PET-MAD-S 1.6 (machine-learned potential) gives LiZnSH (R-3m) an elastic stiffness coefficient c44 of 23.88 GPa, a Hill-averaged Poisson ratio of 0.263, a longitudinal sound speed in the polycrystalline material of 4.936 km/s, a speed of sound (shear waves, polycrystal) of 2.799 km/s and a Debye characteristic temperature from elastic data of 381.3 K. r²SCAN+U predicts that BaCo2(AsO4)2 (R-3) has a closest As–O contact distance of 1.66 Å, a closest Co–O contact distance of 2.08 Å and a closest Ba–O contact distance of 2.94 Å. r²SCAN shifted to the HSE06 gap predicts that K3AmO4 (P2/c) has a theoretical energy difference ΔE (absorption onset minus band gap) of 0.21 eV, a direct absorption edge (α = 10 μm⁻¹) of 2.30 eV, an α at 589 nm (direct transitions only) of 0.00 per μm and an ideal solar cell efficiency η (thickness L = 0.5 μm, direct absorption) of 14.8 %. r²SCAN+U gives K2CoP4O12 (Cc) a Ps of 2.7 μC/cm² and an upper bound on the polarization switching barrier of 13.3 meV atom⁻¹.